With r2SCAN+U, we obtain for Fe1 Gd3 O6 (Cmc2_1) a mean spins with what they induce (Fe) of 5 μB. Calculations on Br6 K3 Ru1 (P2_1/c) with r2SCAN+rVV10 yield a mean spins with what they induce (Ru) of 1 μB. Calculations on As2 Mn1 Sr2 (Cmc2_1) with r²SCAN yield a mean spins with what they induce (Mn) of 4.83 μB. With r2SCAN+U, we obtain for CrTaO4 (C2/m) a mean spins with what they induce (Cr) of 3 μB. With r²SCAN, we obtain for Co3 Ge1 Y2 (R-3m) a mean spins with what they induce (Co) of 1.24 μB. With r²SCAN, we obtain for Ag1 F5 Sc1 (Immm) a mean spins with what they induce (Ag) of 1 μB. Calculations on Cu1 In1 Ti1 (Cmcm) with r²SCAN yield a mean spins with what they induce (Ti) of 0.63 μB. With r2SCAN+U, we obtain for Eu2 F2 Te1 (I4/mmm) a mean spins with what they induce (Eu) of 6.99 μB. With r²SCAN, we obtain for Mg1 O6 Rh1 Te1 (P-31c) a mean spins with what they induce (Rh) of 1 μB. With r2SCAN+rVV10, we obtain for Cl4 I2 Nb1 Rb2 (Fmmm) a mean spins with what they induce (Nb) of 1 μB. With r²SCAN, we obtain for Cr2UO6 (P-31m) a mean spins with what they induce (Cr) of 2.91 μB. Calculations on Ca1 F6 Mg1 V1 (P-31c) with r2SCAN+U yield a mean spins with what they induce (V) of 3 μB. Calculations on KTlCo2Cl6 (C2/c) with r2SCAN+U+rVV10 yield a mean spins with what they induce (Co) of 3 μB. With r²SCAN, we obtain for Ti2ZnIn (P4/mmm) a mean spins with what they induce (Ti) of 1.18 μB. With r2SCAN+U, we obtain for NaZnMoF6 (P-31c) a mean spins with what they induce (Mo) of 3 μB. With r²SCAN, we obtain for NiFeS4 (P21/c) a mean spins with what they induce (Ni) of 1.79 μB. Calculations on KFe2S3 (Cmcm) with r²SCAN yield a mean spins with what they induce (Fe) of 3.69 μB. Calculations on kagome KV3Sb5 with r²SCAN yield a mean spins with what they induce (V) of 0.80 μB. With r2SCAN+U, we obtain for EuFe2As2 (I4/mmm) a mean spins with what they induce (Eu) of 7.06 μB and a mean spins with what they induce (Fe) of 2.93 μB. With r²SCAN, we obtain for Na3 Se6 V2 Zr1 (C2/m) a mean spins with what they induce (V) of 2.5 μB. Calculations on Bi1 Ni1 Pt1 (P-3m1) with r²SCAN yield a mean spins with what they induce (Ni) of 0.36 μB. Calculations on Cr1 Fr2 S2 (Ibam) with r²SCAN yield a mean spins with what they induce (Cr) of 3.83 μB. Calculations on Al1 Ca2 Fe1 O5 (Pnma) with r²SCAN yield a mean spins with what they induce (Fe) of 4.81 μB. With r²SCAN, we obtain for CaIrF6·2H2O (P21/c) a mean spins with what they induce (Ir) of 1 μB.